First-principles data

* film of Hf(0001) on cubic ZnS(110): r²SCAN+rVV10 with HSE06 band edges (remark: this method failed a lab check: a barrier's change between two metals on one substrate) E_c − E_F at the interface 0.774 eV, E_F − E_v at the interface 2.63 eV
* YCu₂ZnGa (space group Imm2): r²SCAN calculated band gap E_g 0.00 eV
* tetragonal rutile SnO₂, Ga_{Sn}-Hᵢ associate: HSE (remark: shallow levels aren't counted) most positive stable net charge 1 e, lowest stable q 0 e
* wolframite NiWO₄: PBEsol+U frequency of the most intense IR-active phonon 730 cm⁻¹, intensity of the strongest infrared line 1376 km/mol, summed IR intensity ΣI_IR 6176 km/mol, maximum polar-mode LO frequency ω_LO 885 cm⁻¹
* Fr₂SrF₄ (space group Pbam): r²SCAN+rVV10 K_0 31 GPa
* K₃Cd₂RhO₆ (space group C2/m): r²SCAN net magnetization 0.00 Bohr magnetons per atom
* Tb5Ge3B (space group P63/mcm): r²SCAN average interband dielectric loss factor ε″ over the 800–2500 nm band 24
* FrK₂Sc(PO₄)₂ (space group P-3m1): r²SCAN P–O nearest-neighbor distance 1.51 Å, Sc–O nearest-neighbor distance 2.10 Å, K–O nearest-neighbor distance 2.78 Å, Fr–O nearest-neighbor distance 3.27 Å
* Sr₃BiO₆ (1 1 -3) (space group P2₁/c), terminated by O over 2 O: r²SCAN surface formation energy 0.43 J/m2
* ordered SnS₀.₅Se₁.₅ (space group Cm), 2D form, 1-layer slab: rVV10 cleavage energy E_cl 0.37 J/m2
* TiPd₂Au (space group P4/mmm): r²SCAN V/N 15.8 A^3/atom
* Ba₅Ga₅Sn (space group P-6m2): r²SCAN Ba 5d partial density of states at the Fermi level per eV per Ba atom 0.42, Ga 4s partial density of states at the Fermi level per eV per Ga atom 0.019, Ga 4p partial density of states at the Fermi level per eV per Ga atom 0.44, Sn 5s partial density of states at the Fermi level per eV per Sn atom 0.006, Sn 5p partial density of states at the Fermi level per eV per Sn atom 0.27
* HgCd₂Te₂Se (1 1 0) (space group Cmc2₁), terminated by HgCdTeSe over Cd: r²SCAN+rVV10 Δz of surface Te (positive away from the slab center) 0.23 Å, Δz of surface Cd (positive away from the slab center) -0.57 Å, Δz of surface Hg (positive away from the slab center) -0.52 Å, Δz of surface Se (positive away from the slab center) 0.09 Å
* CrFe₂Rh (space group I-4m2): MACE-MPA-0 (machine-learned potential) (remark: without LO-TO splitting) highest optical phonon frequency at Γ 203 cm⁻¹
* Sc₂Mg₂CuAu₂Zn (space group P-4m2): r²SCAN modulus of the magnesium nuclear quadrupole coupling e²Qq/h 0.448 MHz, highest Mg NQR frequency 0.123 MHz, copper electric field gradient (V_zz) 0.15 ×10²¹ V/m², η of the EFG at Cu 0.00, modulus of the copper nuclear quadrupole coupling e²Qq/h 0.773 MHz, highest Cu NQR frequency 0.387 MHz
* NiSbBO5 (space group C2/c): r²SCAN+U conduction-band effective mass 18.00 m₀
* Cu₄AgZn₂ (space group Immm): r²SCAN Bader volume averaged over Cu sites 12.0 Å^3, Bader volume averaged over Ag sites 17.8 Å^3, Bader volume averaged over Zn sites 13.3 Å^3
* C7H3AgN2O6 (space group P21/c), (011) surface, ending in O (out of CO2) over O (out of C3O2), N, O, CH, H, CON, C, H, C3O (out of C3O2), CO (out of CO2) and CNH: r²SCAN+rVV10 Δz of surface O (positive away from the slab center) 0.06 Å
* ordered MgS₀.₅Te₀.₅ (space group R3m), neutral V_{Te} center, 64 atoms per supercell, pure elements as reference: HSE (remark: doubtful: it includes the strain energy of another functional's geometry) formation energy 3.05 eV
* WMo₂Se₆ (space group P3m1): r²SCAN+rVV10 electron DOS mass m_de 2.3 m₀, electron effective density of states (Nc) at room temperature 8.6e+19 per cm³, gap to the next-higher conduction band 0.00 eV, hole effective mass 1.2 m₀, density-of-states mass m_d* for holes 1.1 m₀, effective DOS N_v (T = 300 K) 2.7e+19 per cm³
* CuPN2 (space group I-42d): a photodiode's simulation (drift-diffusion, with HSE06's gap and carriers and r²SCAN+rVV10's spectrum) bandwidth-efficiency product 0.00 GHz
* IrIn₂ (space group Fm-3m): LAK average DOS within approximately ±0.2 eV of the Fermi level 0.475 states/eV per atom, avg. Fermi velocity v_F 8.507 10⁵ m/s
* Sc6MnSn2 (space group P-62m): r²SCAN color coordinate L* 73, CIELAB a* (+ red, − green) -3, b* value 2, CIELAB chroma C* 4
* Ti₄BN₂ (space group Cmcm): r²SCAN elastic tensor component C44 146 GPa, elastic tensor component C55 151 GPa, elastic tensor component C66 185 GPa
* GeSe(100)/BeSiN₂(010) junction, lattice match 3: r²SCAN+rVV10 with HSE06 band edges valence-band offset (GeSe minus BeSiN₂) 2.60 eV, conduction-band offset (GeSe minus BeSiN₂) -2.57 eV
* Co₅GaAl₂B₂ (space group P4/mbm): r²SCAN number of electrons in occupied 3d states per Co atom 8.0, occupied Co 3d band centre relative to E_F -2.27 eV, number of electrons in occupied 4s states per Ga atom 1.1, occupied Ga 4s band centre relative to E_F -7.93 eV, number of electrons in occupied 4p states per Ga atom 2.5, occupied Ga 4p band centre relative to E_F -4.42 eV
* YCuZnGa₂ (space group I-4m2): r²SCAN color coordinate L* 74, CIELAB a* (+ red, − green) 2, b* value 1, CIELAB chroma C* 3
* Ti₆Al₂O (space group P-3m1): r²SCAN unscreened plasma frequency 1.52 eV, r.m.s. Fermi speed 1.45 ×10⁵ m/s, interconnect figure of merit ρλ 35.1 ×10⁻¹⁶ Ω m², lowest Drude plasma frequency 1.28 eV, ħω_p (max) 1.90 eV, resistivity × MFP along the best axis 26.9 ×10⁻¹⁶ Ω m²
* Ba2CaTeO6 (space group Fm-3m), La on Ca's site: r²SCAN with HSE06 band edges no. of unpaired e⁻ (charge +1) 0.00, no. of unpaired e⁻ (charge 0) 1, no. of unpaired e⁻ (charge -1) 0.00
* P-4m2 InGaSb2(100) [zincblende (110)] on I4/mmm Na2HgO2(001): r²SCAN+rVV10 ideal work of separation (W_sep) 0.214 J/m2, shortest film–substrate distance 3.17 Å, interface dipole potential step ΔV 0.558 eV
* La₄SnBi₂Se (space group P2/m): r²SCAN+rVV10 Fermi-level density of states g(E_F) in the presence of SOC 0.14 per eV per atom
* OsGe₂ (space group C2/m), electrons in the conduction band: HSE06+SOC thermopower at 900 K for a doping level of 1e+18 cm⁻³ 71 uV/K, thermopower at 900 K for a doping level of 1e+19 cm⁻³ 48 uV/K, thermopower at 900 K for a doping level of 1e+20 cm⁻³ -137 uV/K, thermopower at 900 K for a doping level of 1e+21 cm⁻³ -121 uV/K